Calculated properties

DFT-r2SCAN run on Ni2SnP (Pnma) finished: enthalpy of formation = -0.40 eV per atom